Crystal, Symmetry, System, Method, Result
Ti3C2Si, P63/mmc, "+3% biaxial strain in the (10-10) plane, other dimensions held", HSEsol, "near-Fermi-level density of states (DOS, window half-width ≈ 0.4 eV) 0.257 states/eV per atom; E_strain 32.04 meV atom⁻¹; average of the two in-plane principal stresses (tension taken as positive) 13.76 GPa"
CSe2, P-3m1, -, LDA, "near-Fermi-level density of states (DOS, window half-width ≈ 0.4 eV) 0.522 states/eV per atom; energy per atom referenced to the Pbcn structure 444.4 meV atom⁻¹"